Calculated properties

Compound; Symmetry; Case; Functional; Remark; Result
monoclinic Ag9 Pd3 Sr1; C2/m, no. 12; -; DFT (r2SCAN); -; "real permittivity ε′ at 633 nm -7.9; imaginary part of the relative permittivity at 633 nm 9.1"
tetragonal In1 Nb5 Sb1 Ta1; P4mm, no. 99; -; DFT (r2SCAN); -; magnetic moment 0.0 Bohr magnetons per atom
monoclinic ZrO2; P21/c; Al on Zr's site next to interstitial F; hybrid DFT (HSE06); "Al_Zr–F_i(0) can rearrange into a lower defect; Al_Zr–F_i can rearrange into a lower defect; the host may rearrange around Al_Zr(+1); F_i(+1) can rearrange into a lower defect; F_i can rearrange into a lower defect"; pair binding energy for Fermi level at the host's own trapped hole's level (> 0 is attractive) 1.31 eV
beta-GeSe2; P2_1/c, no. 14; Co in an interstitial position (Co_{i}); the study of a defect in HSE06 (with r²SCAN+rVV10's lattice and size correction); -; "HSE06 donor charge transition level below the conduction band minimum 0.70 eV; HSE06 acceptor ionisation energy of the defect, measured from the top of the valence band 1.97 eV; deepest defect transition level measured from the nearer of the VBM and CBM (HSE06) 0.70 eV"
monoclinic Mg11 Rh1 Sr1; C2/m, no. 12; -; DFT (r2SCAN); -; "ωp 4.00 eV; rms band velocity at the Fermi level 5.11 ×10⁵ m/s; product of resistivity and mean free path 17.5 ×10⁻¹⁶ Ω m²; lowest plasma frequency ωp 3.59 eV; ωp,max 4.36 eV; ρλ along the most favorable axis 15.7 ×10⁻¹⁶ Ω m²"
orthorhombic S5 Sn1 Tb2; Pbam, no. 55; -; DFT (r2SCAN); -; "maximum phonon wavenumber 349 cm-1; highest longitudinal-optic mode frequency at the Brillouin zone centre 349 cm-1; first moment of the normalized phonon density of states 194 cm-1; first-moment Debye temperature 373 K; widest gap in the phonon density of states 0 cm-1; zero-point vibrational energy 36.1 meV per atom"
rhombohedral As2 Li1 O6 Ru1; R3, no. 146; -; HISS; "not the ground state; doubtful"; calculated Eg 2.6 eV
orthorhombic Ba1 Cu1 La1 O3; Cmcm, no. 63; (0 1 0) face, outermost layer Ba, subsurface CuO2; DFT (r2SCAN); -; surface formation energy 0.4 J m⁻²
orthorhombic Cr3 La2 O12; Fddd, no. 70; -; DFT (r2SCAN); -; "electron m* (∥ b) 1.5 mₑ; electron effective mass me* along the a direction 1.6 mₑ; me*[001] 1.8 mₑ"
rhombohedral As8 Sc3 Y5; R-3m, no. 166; neutral vacant As site (Va_{As}) (next to 3 Sc and 3 Y), 32-atom cell, chemical potentials of the pure elements; DFT (r2SCAN); -; energy of formation 3.6 eV
C8H20Br4N2Pb; P21/c; -; r²SCAN+rVV10; -; "principal EFG component Vzz at the N site 1.28 ×10²¹ V/m²; quadrupole asymmetry parameter for nitrogen 0.48; magnitude of the N quadrupole coupling constant 0.632 MHz; max. NQR freq. (N) 0.550 MHz; principal EFG component Vzz at the Pb site -10.7 ×10²¹ V/m²; quadrupole asymmetry parameter for lead 0.29"
NbO2Cl; Pnma; -; r²SCAN+rVV10; -; "Nb 4d orbital occupancy per atom 2.5; mean energy of the filled niobium 4d states measured from the valence band edge -3.81 eV; O 2p orbital occupancy per atom 4.8; mean energy of the filled oxygen 2p states measured from the valence band edge -2.94 eV; Cl 3p orbital occupancy per atom 5.4; mean energy of the filled chlorine 3p states measured from the valence band edge -1.27 eV"
tetragonal Cr1 Mo1 W4; P4/mmm, no. 123; -; DFT (r2SCAN); -; formation enthalpy 0.1 eV per atom
PaPuO4; I41/amd; -; DFT (r2SCAN); -; Js 0.72 T
monoclinic Ca1 F6 Sn2; P2_1/c, no. 14; -; hybrid DFT (HSE06); -; "calculated lowest direct bandgap 4.60 eV; calculated energy gap including spin-orbit interaction 4.31 eV"
tetragonal Pd2 Ru1 Ta1; P4/mmm, no. 123; Ni replacing Ru (Ni_{Ru}), 1 in every 8 substituted; hybrid DFT (HSE06); -; DOS near EF (about ±0.4 eV) 0.412 states/eV per atom
cubic Cs1 O6 Po2; Fd-3m, no. 227; -; DFT (r2SCAN); -; "real permittivity ε′ at 633 nm 2.5; imaginary part of the relative permittivity at 633 nm 0.78"
CdSb-type ZnSb; -; Te replacing Sb (Te_{Sb}), at the allowed chemical potentials that minimize its formation energy; r²SCAN with HSE06 band edges; -; "energy of formation for net charge +1 with the electron chemical potential at the VBM 0.88 eV; energy of formation for net charge -1 with the electron chemical potential at the VBM 1.51 eV"
monoclinic Mn1 Pt1 Se4; C2/m, no. 12; absolute temperature 300 K; r²SCAN+rVV10; -; "lattice component of thermal conductivity (κl) 14 W/(m K); κ_lat without phonon-isotope scattering 14 W/(m K); lattice thermal conductivity of a polycrystal with 100 nm grains 8.4 W/(m K); lattice heat diffusivity 7.4 mm²/s; constant-volume volumetric heat capacity ρc_v 1.84 MJ/(m³ K); anharmonic linewidth/frequency (heat-capacity-weighted, %) 0.54"
cubic B12 Th1; Fm-3m, no. 225; -; DFT (r2SCAN); -; "avg. Bader vol. (Th) 16.9 Å3; avg. Bader vol. (B) 7.7 Å3"
CsFePO4; P21; -; r²SCAN+U; -; "formation energy relative to the convex hull 0.0 meV per atom; mass per unit volume 4.01 g/cm³"
hexagonal As2 Ba3 P1; P-62m, no. 189; -; r²SCAN+rVV10 and r²SCAN; -; "highest longitudinal piezoelectric constant e 0.05 C/m²; maximum longitudinal piezoelectric strain coefficient 1.5 pC/N; largest shear piezoelectric modulus d 3.1 pC/N; hydrostatic charge coefficient dh (absolute value) 0.0 pC/N; maximum g33 over all directions 16.2 mV m/N; maximum k_t² 0.0 %"
KTl2MnBr6; P-1; -; r²SCAN+U+rVV10; -; "unsigned on-site spin magnetic moment (Mn, w/ SOC) 4.01 μB; total spin moment M_spin with spin–orbit coupling (SOC) 4.01 μB per formula unit"
hexagonal NbAu2(11-20) covered by face-centered cubic Pt(110), fit 2; -; -; r²SCAN+rVV10; -; "work per unit area to separate the interface into two free surfaces 4.22 J m⁻²; shortest interatomic distance across the interface 2.63 Å; ΔΦ (Pt relative to NbAu2) 0.275 eV"